When the Sr-Pt-Cu compound SrPtCu in P-6m2, #187 is calculated with PBEsol, the unit-cell volume (Z = 1) is 65.31 Å³.
We ran PBEsol on MoW$_5$C$_3$Si$_3$ in P31m, #157 and found that its conventional cell volume is 148.9 Å³, its number of atoms in the cell is 12 and its volume per atom is 12.41 Å³.
We ran HSE06 on P$_{13}$C$_2$ in R-3m, #166 and found that its cell volume V (hexagonal axes) is 763.5 Å³ and its number of atoms in the cell is 45.
We ran PBEsol on defect wurtzite C$_2$HN$_3$ and found that its unit cell volume (Z = 4) is 137.3 Å³.
When GdLu$_2$H$_3$O$_3$ in Pnma, #62 is calculated with r²SCAN, the volume of the unit cell (36 atoms) is 434.5 Å³.
When cubic Tl2WBr6 in Fm-3m is calculated with vdW-DF3-opt1, the unit cell volume (36 atoms) is 1041 Å³.
When Nb$_2$H (niobium hydride) in C222, #21 is calculated with r2SCAN+rVV10, the volume of the unit cell (6 atoms) is 77.76 Å³.
When Th$_4$AsP$_3$Te$_4$ in I-42m, #121 is calculated with r2SCAN+SOC, the unit cell volume (24 atoms) is 645.3 Å³.